Simulation summary

crystal, symmetry, functional, result
triclinic C₁₂H₁₁N₅O₆S, "P1̄, #2", r2SCAN+rVV10, number of electrons in occupied 2p states per N atom 3.3; occupied N 2p band centre relative to the VBM -4.80 eV; number of electrons in occupied 3p states per S atom 1.5; occupied S 3p band centre relative to the VBM -7.39 eV
tetragonal Ca₂Ni₃IrSb₄, "P4̄m2, #115", r²SCAN, number of electrons in occupied 3d states per Ni atom 9.0; centre of gravity of the occupied Ni 3d states with respect to the Fermi energy -1.98 eV; number of electrons in occupied 5d states per Ir atom 8.3; centre of gravity of the occupied Ir 5d states with respect to the Fermi energy -2.85 eV; number of electrons in occupied 5s states per Sb atom 1.7; centre of gravity of the occupied Sb 5s states with respect to the Fermi energy -10.14 eV
hexagonal Sc₃Ir₂CuAl₃, "P6̄2m, #189", r²SCAN, number of electrons in occupied 3d states per Sc atom 1.8; centre of gravity of the occupied Sc 3d states with respect to the Fermi energy -2.46 eV; number of electrons in occupied 5d states per Ir atom 8.2; centre of gravity of the occupied Ir 5d states with respect to the Fermi energy -2.91 eV; number of electrons in occupied 3d states per Cu atom 9.7; centre of gravity of the occupied Cu 3d states with respect to the Fermi energy -4.02 eV
tetragonal Pd₉PtAl₂, "P4/mmm, #123", r²SCAN, number of electrons in occupied 4d states per Pd atom 9.3; centre of gravity of the occupied Pd 4d states with respect to the Fermi energy -2.80 eV; number of electrons in occupied 5d states per Pt atom 9.0; centre of gravity of the occupied Pt 5d states with respect to the Fermi energy -2.74 eV; number of electrons in occupied 3p states per Al atom 1.9; centre of gravity of the occupied Al 3p states with respect to the Fermi energy -3.96 eV
rhombohedral Pu₂RhCu₃, "R3̄m, #166", r²SCAN, number of electrons in occupied 6d states per Pu atom 2.5; centre of gravity of the occupied Pu 6d states with respect to the Fermi energy -2.95 eV; number of electrons in occupied 5f states per Pu atom 5.5; centre of gravity of the occupied Pu 5f states with respect to the Fermi energy -0.97 eV; number of electrons in occupied 4d states per Rh atom 8.3; centre of gravity of the occupied Rh 4d states with respect to the Fermi energy -2.83 eV
orthorhombic Y₃Zn₂Ga₉, "Immm, #71", r²SCAN, number of electrons in occupied 4d states per Y atom 2.3; centre of gravity of the occupied Y 4d states with respect to the Fermi energy -2.59 eV; number of electrons in occupied 3d states per Zn atom 9.9; centre of gravity of the occupied Zn 3d states with respect to the Fermi energy -7.99 eV; number of electrons in occupied 4s states per Ga atom 1.1; centre of gravity of the occupied Ga 4s states with respect to the Fermi energy -7.04 eV
orthorhombic Zr₂Cu₃Ga, "Fmmm, #69", r²SCAN, number of electrons in occupied 4d states per Zr atom 3.2; centre of gravity of the occupied Zr 4d states with respect to the Fermi energy -2.22 eV; number of electrons in occupied 3d states per Cu atom 9.7; centre of gravity of the occupied Cu 3d states with respect to the Fermi energy -3.34 eV; number of electrons in occupied 4s states per Ga atom 1.2; centre of gravity of the occupied Ga 4s states with respect to the Fermi energy -6.89 eV
tetragonal AlVAsO₆, "P4₂nm, #102", r2SCAN+U, number of electrons in occupied 4p states per As atom 1.2; occupied As 4p band centre relative to the VBM -6.29 eV; number of electrons in occupied 2p states per O atom 5.0; occupied O 2p band centre relative to the VBM -3.42 eV
monoclinic Tl₃Pb₂US₆, "C2/m, #12", r2SCAN+rVV10, number of electrons in occupied 6d states per U atom 2.7; number of electrons in occupied 5f states per U atom 2.8; occupied U 5f band centre relative to the VBM -0.72 eV; number of electrons in occupied 3p states per S atom 4.5; occupied S 3p band centre relative to the VBM -2.04 eV
Pd8Ga2Se, C2/m, r²SCAN, number of electrons in occupied 4d states per Pd atom 9.3; centre of gravity of the occupied Pd 4d states with respect to the Fermi energy -2.80 eV; number of electrons in occupied 4s states per Ga atom 1.2; centre of gravity of the occupied Ga 4s states with respect to the Fermi energy -7.21 eV; number of electrons in occupied 4p states per Ga atom 2.0; centre of gravity of the occupied Ga 4p states with respect to the Fermi energy -3.86 eV
NaPr2IrO6, P21/c, r²SCAN, number of electrons in occupied 5d states per Pr atom 1.2; occupied Pr 5d band centre relative to the VBM -3.86 eV; number of electrons in occupied 5d states per Ir atom 6.3; occupied Ir 5d band centre relative to the VBM -4.56 eV; number of electrons in occupied 2p states per O atom 4.9; occupied O 2p band centre relative to the VBM -3.43 eV
Sc2AgSn, Fm-3m, r²SCAN, number of electrons in occupied 5p states per Sn atom 3.4; centre of gravity of the occupied Sn 5p states with respect to the Fermi energy -2.87 eV
trigonal Mg₂SnBr₆, "P3̄1m, #162", r2SCAN+rVV10, number of electrons in occupied 5s states per Sn atom 2.0; occupied Sn 5s band centre relative to the VBM -5.03 eV; number of electrons in occupied 5p states per Sn atom 1.5; number of electrons in occupied 4p states per Br atom 5.6; occupied Br 4p band centre relative to the VBM -2.73 eV
monoclinic Sr₄Bi₂O, "P2₁/m, #11", r2SCAN+rVV10, number of electrons in occupied 6s states per Bi atom 1.8; occupied Bi 6s band centre relative to the VBM -9.73 eV; number of electrons in occupied 6p states per Bi atom 4.9; occupied Bi 6p band centre relative to the VBM -1.15 eV; number of electrons in occupied 2p states per O atom 5.4; occupied O 2p band centre relative to the VBM -3.36 eV
triclinic C₉H₁₀EuN₃O₉, "P1̄, #2", r2SCAN+rVV10, number of electrons in occupied 2p states per O atom 4.8; occupied O 2p band centre relative to the VBM -3.50 eV; number of electrons in occupied 2p states per N atom 3.3; occupied N 2p band centre relative to the VBM -4.75 eV; number of electrons in occupied 1s states per H atom 0.5; occupied H 1s band centre relative to the VBM -6.34 eV
Bi2SbAs3, Pmmn, r2SCAN+rVV10, number of electrons in occupied 6s states per Bi atom 1.9; centre of gravity of the occupied Bi 6s states with respect to the Fermi energy -10.98 eV; number of electrons in occupied 6p states per Bi atom 2.6; centre of gravity of the occupied Bi 6p states with respect to the Fermi energy -3.74 eV; number of electrons in occupied 5s states per Sb atom 1.8; centre of gravity of the occupied Sb 5s states with respect to the Fermi energy -9.07 eV
Ca2Au3GaGe4, P-4m2, r²SCAN, number of electrons in occupied 4s states per Ge atom 1.6; centre of gravity of the occupied Ge 4s states with respect to the Fermi energy -8.71 eV; number of electrons in occupied 4p states per Ge atom 3.2; centre of gravity of the occupied Ge 4p states with respect to the Fermi energy -3.57 eV
rhombohedral Ba₄NiRe₂O₁₂, "R3̄m, #166", r2SCAN+U, number of electrons in occupied 2p states per O atom 5.0; occupied O 2p band centre relative to the VBM -2.12 eV
Sc2ZrNi3, Cmmm, r²SCAN, number of electrons in occupied 3d states per Sc atom 1.9; centre of gravity of the occupied Sc 3d states with respect to the Fermi energy -2.22 eV; number of electrons in occupied 4d states per Zr atom 3.2; centre of gravity of the occupied Zr 4d states with respect to the Fermi energy -2.68 eV; number of electrons in occupied 3d states per Ni atom 8.9; centre of gravity of the occupied Ni 3d states with respect to the Fermi energy -2.19 eV
C4H6N4O, P21/c, r2SCAN+rVV10, number of electrons in occupied 2p states per N atom 3.8; occupied N 2p band centre relative to the VBM -5.34 eV
tetragonal Sr₂MgPt₃Zn₄, "P4̄m2, #115", r²SCAN, number of electrons in occupied 5d states per Pt atom 9.5; centre of gravity of the occupied Pt 5d states with respect to the Fermi energy -3.09 eV; number of electrons in occupied 3d states per Zn atom 10; centre of gravity of the occupied Zn 3d states with respect to the Fermi energy -7.38 eV
RbAgCl2, Cmcm, r2SCAN+rVV10, number of electrons in occupied 4p states per Rb atom 6.0; occupied Rb 4p band centre relative to the VBM -9.81 eV; number of electrons in occupied 4d states per Ag atom 9.9; occupied Ag 4d band centre relative to the VBM -2.09 eV; number of electrons in occupied 3p states per Cl atom 5.7; occupied Cl 3p band centre relative to the VBM -2.58 eV
tetragonal HfZn₂Si, "P4/mmm, #123", r²SCAN, number of electrons in occupied 5d states per Hf atom 4.0; centre of gravity of the occupied Hf 5d states with respect to the Fermi energy -3.10 eV; number of electrons in occupied 3d states per Zn atom 9.9; centre of gravity of the occupied Zn 3d states with respect to the Fermi energy -8.01 eV; number of electrons in occupied 3p states per Si atom 3.3; centre of gravity of the occupied Si 3p states with respect to the Fermi energy -4.23 eV
rhombohedral Gd₂H₄Te, "R3̄m, #166", r²SCAN, number of electrons in occupied 5s states per Te atom 1.6; occupied Te 5s band centre relative to the VBM -10.77 eV; number of electrons in occupied 5p states per Te atom 4.4; occupied Te 5p band centre relative to the VBM -2.21 eV